Simulation summary

compound & space group & functional & remark & result \\
\hline
Cr$_2$GaC & #194 & BEEF-vdW & in its own antiferromagnetic order & magnetic moment 0.00 μB/formula unit \\
CdCr$_2$GeO$_6$ & #146 & HSE06 hybrid DFT & another spin order may be lower & total spin moment per formula unit 6.0 μB \\
LiNi$_2$FeO$_4$ & #74 & r2SCAN+U & the magnetic order is undecided & net moment per formula unit 5.00 μB \\
Mn$_3$CrAl$_2$B$_4$ & #8 & optB88-vdW+SOC & - & magnetic moment per formula unit 0.26 μB \\
Cr$_5$NiPt$_2$N$_2$ & #139 & r2SCAN meta-GGA & another spin order may be lower & net magnetic moment per f.u. 13.55 μ_B \\
Y3Os2Si3 & Cmcm & r2SCAN meta-GGA & - & magnetic moment per formula unit 0.00 μB \\
Mg$_3$MnO$_4$ & #65 & DFT (PBEsol) & - & net magnetic moment per f.u. 0.00 μ_B \\
Y$_5$Mn$_2$O$_{12}$ & #12 & DFT (PBE) & - & net moment per formula unit 5.00 μB \\
BaFe2HfO6 & R32 & DFT (PBEsol) & another spin order may be lower & net magnetic moment per f.u. 6.08 μ_B \\
MgAgAu & #194 & r2SCAN meta-GGA & - & net magnetic moment per f.u. 0.00 μ_B \\
K$_2$CrBr$_4$ & #64 & r2SCAN+rVV10 & the magnetic order is undecided & magnetic moment 4.00 μB per formula unit \\
BaMgTe$_2$ & #122 & r2SCAN+rVV10 & - & total spin moment 0.00 μB/formula unit \\
Rb3Lu2Sc7Te12 & C2/m & r2SCAN+rVV10 & - & magnetic moment 0.00 μB/formula unit \\
V$_2$CrO$_3$F$_6$ & #9 & r2SCAN meta-GGA & another spin order may be lower & net moment 4.00 μB/formula unit \\
Cs3BO3 & Pbam & r2SCAN meta-GGA & - & magnetic moment per formula unit 0.00 μB \\
Ta$_2$CrMn$_2$Fe & #12 & r2SCAN meta-GGA & doubtful; another spin order may be lower & net moment 4.76 μB/formula unit \\
Th2Au2Cd & P4/mbm & r2SCAN meta-GGA & - & total magnetic moment 0.00 μB/formula unit \\
TiOF & #166 & DFT (PBE) & another spin order may be lower & net magnetic moment 1.00 μB/formula unit \\
hexagonal Na3Sb & P63/mmc & DFT (PBE) & - & net magnetic moment 0.00 μB per formula unit \\
YInTe2 & R3m & r2SCAN+rVV10 & - & net magnetic moment 0.00 μB per formula unit \\
GaAlGeO$_5$ & #2 & r2SCAN+rVV10 & - & net moment per formula unit 0.00 μB \\
In$_3$Ga$_4$AlSe$_{12}$S$_8$ & #1 & r2SCAN+rVV10 & - & net moment 0.00 μB/formula unit \\
KIr$_2$F$_{11}$ & #140 & r2SCAN meta-GGA & - & total magnetic moment 0.00 μB/formula unit \\
Ta8Cr & I4/mmm & r2SCAN meta-GGA & - & net moment per formula unit 0.00 μB \\
Mg$_7$VO$_8$ & #225 & r2SCAN+U & - & magnetic moment 0.00 μB per formula unit \\
Fe$_4$Al & #87 & DFT (PBEsol) & - & net magnetic moment 8.45 μB per formula unit \\
FePd6Pt & P4/mmm & DFT (PBEsol) & - & total magnetic moment 5.09 μB/formula unit \\
Mn4CoGa3 & Im-3m & r2SCAN meta-GGA & - & total spin moment 16.12 μB/formula unit \\
La$_4$Co$_5$Ru & #12 & r2SCAN meta-GGA & - & total magnetic moment per formula unit 0.00 μB \\
Cu$_2$AlBS$_4$ & #82 & r2SCAN meta-GGA & - & net magnetic moment 0.00 μB per formula unit \\
La$_4$P$_3$Se & #65 & r2SCAN meta-GGA & - & magnetic moment per formula unit 0.00 μB \\
Cu2FeSe4 & Imma & r2SCAN meta-GGA & - & net magnetic moment 0.00 μB per formula unit \\